DFT results

- Cs3HgCl5 (space group No. 17): r2SCAN+rVV10 unit cell volume (18 atoms) 589.1 Å³
- Al2(SeO4)3 (space group No. 148): DFT-r2SCAN unit cell volume (hexagonal axes, Z = 6) 1332 Å³
- half-Heusler TiNiPb: PET-OMat-S+D3(BJ) (machine-learned potential) unit cell volume (Z = 4) 212.7 Å³
- La4RhPtTe2 (space group No. 10): r2SCAN+rVV10 unit cell volume 242.5 Å³, number of formula units Z 1, volume per atom 30.31 Å³
- CsAgHfF6 (space group P312): DFT-r2SCAN unit cell volume 197.9 Å³, number of atoms in the cell 9
- Lu3Ru2Pt (space group No. 123): MACE-MPA-0 (machine-learned potential) unit cell volume 112.8 Å³, number of atoms in the cell 6
- TiAl2 (space group No. 194): DFT-PBEsol unit cell volume 188.2 Å³, number of atoms in the cell 12
- CsSrCl3 (space group No. 1): DFT-PBE unit cell volume 187.6 Å³, number of atoms in the cell 5
- VPd2Ag (space group No. 123): DFT-r2SCAN unit cell volume 59.90 Å³, number of formula units Z 1
- CaPdCoP2 (space group No. 22): DFT-PBEsol unit cell volume (Z = 4) 298.5 Å³
- Tl2In2BrCl5 (space group No. 1): DFT-PBEsol unit cell volume 317.4 Å³, number of formula units Z 1
- ordered Al0.875In0.125P (space group No. 164): DFT-PBEsol unit cell volume 264.5 Å³, number of atoms in the cell 16, volume per atom 16.53 Å³